DFT results

With DFT (r2SCAN), we obtain for orthorhombic SnAgSr (Imm2) an energy above hull of 0.0 meV/atom, a cohesive energy of 3.22 eV/atom, a states at Fermi level of 0.33 per eV per atom, an unenhanced Sommerfeld coefficient of 2.31 mJ/(mol K²), a density of 6.38 g/cm³ and a formation energy with spin-orbit coupling of -0.579 eV/atom. With DFT (r2SCAN), we obtain for Ta3Ru (Pm-3n) a lowest optical phonon at the zone centre (negative if imaginary) of 101.7 cm⁻¹, a mean linear thermal expansion coefficient at 300 K of 5.541 10⁻⁶/K, a mean Grüneisen parameter at 300 K of 1.708, a heat capacity at constant pressure at 300 K of 97.84 J/(mol K) and an entropy at 298.15 K of 142.36 J/(mol K). With r2SCAN+rVV10, we obtain for trigonal InPt2Te3 (P-3m1) an energy above hull of 1 meV/atom, a cohesive energy of 4.22 eV/atom, a states at Fermi level of 0.26 per eV per atom, an unenhanced Sommerfeld coefficient of 3.72 mJ/(mol K²), a density of 9.91 g/cm³ and a formation energy with spin-orbit coupling of -0.454 eV/atom. Calculations on 24R-SiC (R3m) with DFT (r2SCAN) yield a vibrational entropy (50 K) of 0.2 J/(mol K), a vibrational entropy (100 K) of 1.4 J/(mol K), a vibrational entropy (200 K) of 7.8 J/(mol K), a vibrational entropy (298 K) of 16.2 J/(mol K), a vibrational entropy (600 K) of 40.6 J/(mol K) and a vibrational entropy (1000 K) of 63.2 J/(mol K). As measured, SiC (phase not stated) has a standard entropy of 3.97 cal/(mol K) (298 K). Calculations on glassy 64SiO2·23ZnO·13ZrO2 with r2SCAN+rVV10 (remark: a learned potential made the glass) yield a vibrational entropy at 300 K of 2.00 k_B per atom and a zero-point energy of 91.4 meV/atom. With r2SCAN+U, harmonic, at constant volume, we obtain for tetragonal CuAc2O4 (I4/mmm) a harmonic heat capacity at 298 K by r2SCAN+U of 151.9 J/(mol K). With r2SCAN+rVV10, we obtain for glassy Si0.66Al0.34O0.915N0.61 (remark: a learned potential made the glass) a vibrational entropy at 300 K of 1.47 k_B per atom and a zero-point energy of 103 meV/atom. With r2SCAN+U, we obtain for rhombohedral MnSnB2O6 (R-3) an isochoric heat capacity (50 K) of 16 J/(mol K), an isochoric heat capacity (100 K) of 57 J/(mol K), an isochoric heat capacity (200 K) of 119 J/(mol K), an isochoric heat capacity (298 K) of 157 J/(mol K), an isochoric heat capacity (600 K) of 211 J/(mol K) and an isochoric heat capacity (1000 K) of 233 J/(mol K).